Simulation summary

compound, symmetry, functional, volume [Å³/atom]
Co5 Ge3 La1, Pnma, DFT (r2SCAN), 14.8